{"compound": "CuNbS3", "space_group": "Cmcm, orthorhombic", "method": "r²SCAN", "field gradient Vzz (Cu) [×10²¹ V/m²]": -5.58, "field gradient's asymmetry (Cu)": 0.43, "quadrupole coupling size (Cu) [MHz]": 29.7, "highest NQR line (Cu) [MHz]": 15.3, "field gradient Vzz (Nb) [×10²¹ V/m²]": 2.71, "field gradient's asymmetry (Nb)": 0.66}
{"compound": "Rb2TbYO4", "space_group": "P-3m1, trigonal", "system": "Zr on the Y site (ZrY), in the growth that favours it most", "method": "r2SCAN with HSE06 band edges", "remark": "further charges may be stable", "formation energy with Fermi level in mid gap [eV]": -0.57}
{"compound": "CsTlFeBr4", "space_group": "P21/m, monoclinic", "method": "r2SCAN+U+rVV10", "band centre from the valence band top (filled shells, Fe 3d) [eV]": -3.69, "electrons per atom (filled shells, Br 4p)": 5.6, "band centre from the valence band top (filled shells, Br 4p) [eV]": -2.00}
{"compound": "La2AgBiS5", "space_group": "Pnma, orthorhombic", "method": "r²SCAN", "highest phonon frequency [cm-1]": 306, "mean phonon frequency [cm-1]": 156, "Debye temperature of the mean phonon frequency [K]": 299, "widest phonon gap [cm-1]": 0, "zero point energy [meV/atom]": 29.0, "isochoric specific heat at 298 K [J/(g K)]": 0.281}